First-principles data

Re(10-11) [P63/mmc]/InGaN2(010) [Pmc21] [wurtzite (10-10)] junction by r²SCAN+rVV10 → minimum distance across the interface d_min 2.05 Å, interfacial dipole shift 1.13 eV
tetragonal Li2CuVS4 (I-42m, tetragonal) by r2SCAN → formation energy per atom -1.03 eV per atom
rhombohedral BaBiO3, (11-20) biaxial strain, ε = +1.5% by LDA → density of states N(E) averaged over approximately EF ± 0.2 eV 0.075 states/eV per atom, mean in-plane stress (negative in compression) 1.331 GPa
tetragonal Hf2FeNiBi2 (I-42d, tetragonal) by r2SCAN → mh (∥ ab) 1.4 m_e, hole effective mass along [001] 9.1 m_e
monoclinic ordered Ga0.25Al0.75N (Cm, monoclinic), substitutional magnesium impurity at the gallium site (Mg_Ga), under the most favorable growth conditions for the defect by r²SCAN with HSE06 band edges (remark: further charges may be stable) → E_f(q = 0, EF = E_VBM) 2.08 eV, E_f(q = -1, EF = E_VBM) 3.03 eV
monoclinic MgGa2Se2Te2 (C2, monoclinic), (100) biaxial strain, ε = +1% by PBEsol (remark: without LO-TO splitting) → highest-frequency Γ mode without LO–TO splitting 262 1/cm
orthorhombic YMnAl (Imma, orthorhombic) by r2SCAN → bare intraband plasma frequency ħω_p 3.68 eV, unscreened plasma energy (minimum over polarisation directions) 3.43 eV, lowest plasmon energy 14.22 eV, −ε1/ε2 at 633 nm 0.24, solar absorptance of an opaque sample 43 %, T_lum (film thickness 10 nm) 32 %
monoclinic AgCrP2Se6 (C2, monoclinic) by r²SCAN+rVV10 → slope of Eg versus pressure -85.3 meV/GPa, theoretical ∂Eg/∂(ln V) 2.21 eV, theoretical dE_g^dir/d ln V 1.19 eV, relative change in magnetic moment per unit volumetric strain, (dM/M)/(dV/V) 0.21, bulk modulus under hydrostatic loading 26.0 GPa
monoclinic PbTiO4 (C2/c, monoclinic) by HSE06 → theoretical Eg^dir 2.89 eV, theoretical electronic band gap Eg with SOC included 2.86 eV
hexagonal Nd3BeCrS7 (P63, hexagonal), 300 K by r2SCAN → 50% thermal conductivity accumulation frequency at 100 nm grain size 48 1/cm, 90% thermal conductivity accumulation frequency at 100 nm grain size 175 1/cm
cubic MnIrZnGa (F-43m, cubic) by r2SCAN (remark: elastically unstable) → stiffness matrix element C11 156 GPa, stiffness matrix element C12 172 GPa, stiffness matrix element C44 117 GPa
rhombohedral AgSnTeSe (R-3m, rhombohedral) by r²SCAN+rVV10 → average Bader volume of Ag 19.8 Å3, average Bader volume of Sn 22.3 Å3, average Bader volume of Te 39.4 Å3, average Bader volume of Se 25.6 Å3